compound  symmetry  functional  remark  result
Hf2PtS3Se3  P3m1  r2SCAN+rVV10  -  unit cell volume (9 atoms) 201.3 Å³
Fe₂Pt₃Al  Cmmm, orthorhombic  r²SCAN  -  volume of the conventional unit cell 337.2 Å³; number of atoms in the cell 24; volume per atom 14.05 Å³
ordered Mg₀.₅Cd₀.₅Se  Pmc2₁, orthorhombic  GGA-PBEsol  -  conventional cell volume 217.4 Å³; number of atoms in the cell 8
Pd₂PtBi₄  R3̄m, rhombohedral  r²SCAN  -  conventional cell volume (hexagonal axes) 510.1 Å³; number of atoms in the cell 21; volume per atom 24.29 Å³
Sn₂SeO₅  P4̄2₁c, tetragonal  GGA-PBEsol  -  cell volume (Z = 8) 1150 Å³; volume per atom 17.97 Å³
BaNiCu₂  R3m, rhombohedral  r²SCAN  -  unit cell volume (hexagonal axes) 246.4 Å³; number of atoms in the cell 12; volume per atom 20.53 Å³
ScNi₃Al₄  Im3̄m, cubic  DFT-LDA  -  unit cell volume (Z = 2) 210.2 Å³
ordered Cd₀.₇₅Zn₀.₂₅S  Amm2, orthorhombic  GGA-PBEsol  -  cell volume (16 atoms) 373.2 Å³
Fe₅Ga₂Si  I4/mmm, tetragonal  r²SCAN  -  unit cell volume 195.7 Å³; number of atoms in the cell 16
hexagonal close-packed nickel  -  HSE  doubtful: the cell isn't fully relaxed  unit cell volume (2 atoms) 23.49 Å³; volume per atom 11.74 Å³
Nb₂RuIr  I4/mmm, tetragonal  GGA-PBE  -  unit cell volume (8 atoms) 128.3 Å³
RhNiZn₂  P4/mmm, tetragonal  r²SCAN  -  unit cell volume 50.05 Å³; number of atoms in the cell 4; volume per atom 12.51 Å³
YCdInO₄  R3m, rhombohedral  SevenNet-0 (machine-learned potential)  -  unit cell volume (hexagonal axes) 328.3 Å³; number of atoms in the cell 21
delafossite cuprous chromite  -  GGA-PBE  not the ground state  unit cell volume (hexagonal axes) 135.0 Å³; number of formula units Z 3
Ca₃ZnO₄  Pm3̄m, cubic  MACE-MPA-0 (machine-learned potential)  -  unit-cell volume (Z = 1) 105.5 Å³; volume per atom 13.18 Å³
SrGe2  P-3m1  PET-OMat-S (machine-learned potential)  -  cell volume V (3 atoms) 77.99 Å³
Ag₂Al₂SeS₃  C2, monoclinic  PET-MAD-S 1.6 (machine-learned potential)  -  cell volume V 352.4 Å³; number of atoms in the cell 16; volume per atom 22.03 Å³
Ir₂Ag₅  C2/m, monoclinic  GGA-PBEsol  -  volume of the conventional unit cell 223.6 Å³; number of atoms in the cell 14
MnPd₅  P6̄2m, hexagonal  GGA-PBEsol  not the ground state  volume of the unit cell (Z = 1) 86.86 Å³; volume per atom 14.48 Å³
PtCu₅  C2/m, monoclinic  EAM (force field)  -  unit cell volume (12 atoms) 140.0 Å³; volume per atom 11.67 Å³
Zr₂WMo₃N₆  P3m1, trigonal  PET-OMat-S (machine-learned potential)  -  unit cell volume 129.5 Å³; number of formula units Z 1; volume per atom 10.79 Å³
Y₃Pt₈Cu  R3m, rhombohedral  r²SCAN  -  volume of the conventional unit cell (hexagonal axes, Z = 3) 652.7 Å³; volume per atom 18.13 Å³
Ga₅Al₂P₃Sb₄  R3m, rhombohedral  GGA-PBEsol  -  cell volume (hexagonal axes, Z = 3) 1048 Å³
Y₄ScGaGe₂  Cmcm, orthorhombic  r²SCAN  -  unit cell volume 790.1 Å³; number of atoms in the cell 32
Nb4Rh4As3P  Pm  GGA-PBEsol  -  cell volume V 177.9 Å³; number of atoms in the cell 12
BaSr2Mg  P4/mmm  MACE-MPA-0 (machine-learned potential)  -  unit cell volume (4 atoms) 190.6 Å³; volume per atom 47.65 Å³
B8 barium oxide  -  r²SCAN  -  cell volume 82.16 Å³; number of atoms in the cell 4
LiGa2Al4SnAs7  R3m  r²SCAN  -  unit cell volume (hexagonal axes) 1059 Å³; number of atoms in the cell 45
PbFeO₂  P4/mmm, tetragonal  MACE-MPA-0 (machine-learned potential)  doubtful: it relaxed to a cell whose proportions differ from the given one's by over 8%  conventional cell volume 60.57 Å³; number of atoms in the cell 4
MnIr₃Si₄  R3, rhombohedral  PET-OMat-S (machine-learned potential)  -  unit-cell volume (hexagonal axes) 324.8 Å³; number of formula units Z 3; volume per atom 13.53 Å³
NaSbTe₂  R3̄m, rhombohedral  rSCAN  -  volume of the unit cell (hexagonal axes, 12 atoms) 381.7 Å³
Li₄Cu₄O₅  I4mm, tetragonal  r²SCAN  -  unit cell volume 269.9 Å³; number of formula units Z 2